With r2SCAN, we obtain for hexagonal Ta (P6_3/mmc) an ε2 at 3 eV excluding the intraband (Drude) term of 21 and an ε2 at 5 eV excluding the intraband (Drude) term of 12. Calculations on CuVF4 (P21212) with r2SCAN+U yield a mean atomic volume of 12 Å³ per atom. Calculations on the (0001) face of rhombohedral intermetallic Sr2LaMg9 (R-3m) (terminated by half a layer of Mg over Sr) with r2SCAN yield an outward displacement of the outermost Mg atoms relative to the slab centre of -0.20 angstrom. Calculations on calcite-type ZnCO3 (under an applied pressure of 6 GPa) with HSE06 yield a computed E_gap of 5.9 eV. Calculations on the 155Gd Mössbauer effect in monoclinic GdI2Cl (C2/m) with r2SCAN+rVV10 yield a Gd isomer shift relative to the SmPd3 source of 0.53 mm/s, a Gd quadrupole interaction eQV_zz of -1.67 mm/s, a Vzz(Gd) of -3.79 ×10²¹ V/m² and a η of the EFG at Gd of 0.67. With r2SCAN, we obtain for orthorhombic intermetallic WCrNiIr (Pmmm) an unscreened plasma energy of the conduction electrons of 5.17 eV, a lowest principal unscreened plasma frequency of 4.84 eV, a position of the lowest plasmon resonance of 16.01 eV, an absorptance averaged over the solar spectrum in the opaque limit of 36 %, a light transmittance τv of a 10 nm layer of 9 % and a hyperbolic bandwidth of 0.00 eV. Experimentally, unstrained UAsTe (UGeTe type, I4/mmm) has a band gap of 0 eV (metallic, no gap). With HISS, we obtain for tetragonal UAsTe (P4/nmm) (biaxial ε∥ = +1.5%, (001) plane) a computed E_gap of 0.0 eV. With r2SCAN+rVV10 with HSE06 band edges, we obtain for V_O in orthorhombic Bi3B5O12 (Pnma) (Wyckoff 4c, x = 0.34, y = 0.25, z = 0.15) a zero-phonon line for electron capture in charge state +1 of 2.58 eV, a lattice relaxation energy for electron capture by the +1 charge state of 1.04 eV, an average phonon energy ⟨ħω⟩ for electron trapping at a defect of charge +1 of 50 meV, a classical electron capture barrier for charge state +1 of 0.58 eV, a luminescence peak if a centre of charge +1 captures an electron radiatively of 1.55 eV and an emission linewidth at 300 K for electron capture by the +1 charge state of 0.62 eV. With r2SCAN, we obtain for cubic intermetallic ZrFe4Al (F-43m) a rigidity modulus of 75 GPa. Calculations on rhombohedral intermetallic Ti2Ni2Zn3 (R-3m) with r2SCAN (remark: metallic, and in good metals electrons carry most of the heat) yield a K/G of 2.94, a longitudinal elastic wave velocity (vl) of 5.21 km s⁻¹, a shear-wave speed cs of 2.52 km s⁻¹, a Debye sound velocity vD of 2.83 km s⁻¹, a Debye temperature TD of 352 K and a minimum lattice contribution to the thermal conductivity of 0.99 W m-1 K-1. With r2SCAN, we obtain for tetragonal intermetallic Y2RuSn (P4/mmm) an Y 4d contribution to N(EF) in states per eV per Y atom of 0.26, a Ru 4d contribution to N(EF) in states per eV per Ru atom of 0.35, a Sn 5s contribution to N(EF) in states per eV per Sn atom of 0.086 and a Sn 5p contribution to N(EF) in states per eV per Sn atom of 0.43. With r2SCAN+rVV10, we obtain for monoclinic Ba2MgIn2As4 (barium magnesium indium arsenide) (C2/m) a Vzz(Ba) of -2.62 ×10²¹ V/m², a η of the EFG at Ba of 0.37, a Ba quadrupolar coupling constant CQ (absolute value) of 14.9 MHz, a highest zero-field quadrupole resonance frequency of the Ba nuclei of 7.64 MHz, a Vzz(Mg) of 2.90 ×10²¹ V/m² and a η of the EFG at Mg of 0.07.